First-principles data

r2SCAN+rVV10 predicts that monoclinic BaSn2Te3 (space group No. 15) has a hole effective mass at 5° from the normal to the ab plane of 0.31 m0, a b-axis hole mass m_h,b of 0.35 m0 and a m* of holes at 5° from the a-axis of 0.52 m0.

r2SCAN+rVV10 gives tetragonal BeIn2Se4 (space group No. 121) a hole effective mass in the ab plane of 0.90 m0 and a m_h* (∥ c) of 0.74 m0.